Calculated properties

r²SCAN+SOC predicts that Pb₃SnS₄ in C2/m, No. 12 has a cell volume V (16 atoms) of 414.8 Å³.

HSE predicts that CuAg3Zn2Si2S8 in C2 has a unit cell volume (Z = 2) of 650.6 Å³ and a volume per atom of 20.33 Å³.

r²SCAN predicts that TaNbN2F2 in Pmm2 has a unit cell volume of 78.54 Å³, a number of formula units Z of 1 and a volume per atom of 13.09 Å³.

TPSS gives PtNi₃PbSi in P3m1, No. 156 a volume of the conventional unit cell (12 atoms) of 171.0 Å³.

GGA-PBEsol gives strontium gallium tantalate (Sr₂GaTaO₆) in Fm3̄m, No. 225 a volume of the unit cell (40 atoms) of 490.7 Å³ and a volume per atom of 12.27 Å³.

GGA-PBEsol predicts that Hf₂N₂O in I4/mmm, No. 139 (remark: doubtful) has a unit cell volume (10 atoms) of 170.1 Å³.

Stillinger-Weber (force field) predicts that Cd₃Zn₅S₄Se₄ in P3m1, No. 156 has a unit cell volume of 368.4 Å³ and a number of formula units Z of 1.

GGA-PBEsol gives lithium metaaluminate (LiAlO₂) in P6₃/mmc, No. 194 a unit cell volume (8 atoms) of 78.23 Å³ and a volume per atom of 9.779 Å³.

GGA-PBE predicts that ordered Sc₀.₆Al₀.₄N in R3̄m, No. 166 has a volume of the unit cell (hexagonal axes) of 308.4 Å³ and a number of atoms in the cell of 30.

MACE-MPA-0 (machine-learned potential) predicts that KNaSe in P4/nmm has a cell volume V (Z = 2) of 177.1 Å³.

rev-vdW-DF2 predicts that Ge3SSeTe4 in P3m1 has a unit cell volume of 242.9 Å³ and a number of atoms in the cell of 9.

GGA-PBEsol predicts that TiVSi₂ in R3̄m, No. 166 has a cell volume V (hexagonal axes) of 180.0 Å³, a number of formula units Z of 3 and a volume per atom of 15.00 Å³.